First-principles data

cubic ZnS(100) on BeO(10-10)
functional: r2SCAN+rVV10 with HSE06 band edges
valence offset (film less substrate): 3.27 eV
conduction offset (film less substrate): -2.92 eV

MgRhPtGa (space group F-43m)
functional: r2SCAN
computed band gap with spin-orbit coupling: 0.00 eV